formula & space group & theory & remark & result \\
\hline
Sb3SeS3 & P-1, triclinic & r2SCAN + SOC & The undoped crystal's own electrons and holes change the coefficient by 10 μV/K or more up to 10²¹ per cm³ at 300 K, up to 10²¹ at 600 K and up to 10²¹ at 900 K, and the second set's often at heavier doping and lower temperature too. Those values, of which some even have their sign reversed, hang on the overlap, and on giving electrons and holes the same relaxation time. r2SCAN can close a real gap. HSE06 gives these bands no gap & thermopower S at room temperature (undoped, direction of third-highest electrical conductivity) 23 μV/K; thermopower S at 600 K (undoped, direction of third-highest electrical conductivity) 40 μV/K; thermopower S at 900 K (undoped, direction of third-highest electrical conductivity) 47 μV/K \\
AgInSe2 & Pna21 & r2SCAN + SOC & The undoped crystal's own electrons and holes change the coefficient by 10 μV/K or more up to 10¹⁸ per cm³ at 600 K and up to 10¹⁹ at 900 K, and the second set's often at heavier doping and lower temperature too. Those values, of which some even have their sign reversed, hang on the gap, and on giving electrons and holes the same relaxation time. r2SCAN usually makes a gap too narrow. HSE06 gives these bands a gap of 0.99 eV & undoped c-axis Seebeck coefficient at room temperature -741 μV/K; undoped c-axis Seebeck coefficient at 600 K -368 μV/K; undoped c-axis Seebeck coefficient at 900 K -247 μV/K \\
Sr2CdAs2 & Cmc21 & HSE06 + SOC & - & intrinsic Seebeck coefficient along the a axis at 600 K -256 μV/K; intrinsic Seebeck coefficient along the a axis at 900 K -209 μV/K; intrinsic b-axis thermopower at 600 K -720 μV/K; intrinsic b-axis thermopower at 900 K -492 μV/K; undoped c-axis Seebeck coefficient at 600 K -876 μV/K; undoped c-axis Seebeck coefficient at 900 K -584 μV/K \\
ZnAlSbTe & R3m & r2SCAN + SOC & - & intrinsic Seebeck coefficient along the a axis at 900 K -266 μV/K; undoped c-axis Seebeck coefficient at 900 K -360 μV/K \\
SrAs & P-62m, hexagonal & HSE06 + SOC & - & intrinsic Seebeck coefficient along the a axis at room temperature 231 μV/K; intrinsic Seebeck coefficient along the a axis at 600 K 198 μV/K; intrinsic Seebeck coefficient along the a axis at 900 K 205 μV/K; undoped c-axis Seebeck coefficient at room temperature -735 μV/K; undoped c-axis Seebeck coefficient at 600 K -449 μV/K; undoped c-axis Seebeck coefficient at 900 K -362 μV/K \\
ordered W0.75Mo0.25Se2 & P-6m2, hexagonal & HSE06 + SOC & - & intrinsic Seebeck coefficient along the a axis at 600 K -94 μV/K \\
NbSe2Br2 & C2/m, monoclinic & HSE06 + SOC & - & Seebeck coefficient α (undoped, direction of maximum σ, T = 900 K) -1056 μV/K; thermoelectric power of the undoped crystal along its second-best conducting axis at 900 K 578 μV/K; thermopower S at 900 K (undoped, direction of third-highest electrical conductivity) 526 μV/K \\
Ba2Ag2ZnO2Se2 & Cmce, orthorhombic & r2SCAN + SOC & - & intrinsic Seebeck coefficient along the a axis at 900 K -884 μV/K; intrinsic b-axis thermopower at 900 K -384 μV/K; undoped c-axis Seebeck coefficient at 900 K -382 μV/K \\